DFT results

tetragonal KCdAs [#129] was studied in r2SCAN+rVV10, where its calculated density equals 4.65 g/cm³, its signed distance to the hull of all other phases (positive above) equals -116 meV per atom and its cohesion energy equals 2.33 eV per atom. YNbN2I2 [C2/m] was studied in DFT-HSE06, where its calculated smallest direct band-gap energy E_g,dir equals 2.73 eV. triclinic (HF)3(NF3) [#1] was studied in r2SCAN+rVV10, where its E_f equals -1.21 eV per atom. Within PBE0, TiVF6 [Fm-3m] is found to have a V/N of 15.1 Å³ per atom. Within DFT-PBEsol, rock-salt CaS [#225] (at a pressure of 2 GPa) is found to have a Hill-averaged shear modulus G_H of 44.96 GPa, an E_VRH of 111.1 GPa, an elastic modulus C11 of 159.8 GPa, an elastic modulus C12 of 25.10 GPa and an elastic modulus C44 of 34.13 GPa. tetragonal Rb2Pt4AgTl3 [#115] was studied in DFT-r2SCAN, where its calculated density equals 11.04 g/cm³, its cohesion energy equals 3.44 eV per atom and its total DOS at the Fermi energy equals 0.34 per eV per atom. AuAg3 [Cmmm] (+1.2% shear strain between [010] and [100]) was studied in DFT (LDA), where its calculated band gap E_g equals 0.00 eV. rhombohedral Li3Be2B [#166] was studied in DFT-r2SCAN, where its calculated density equals 0.90 g/cm³, its cohesion energy equals 3.01 eV per atom and its total DOS at the Fermi energy equals 0.30 per eV per atom.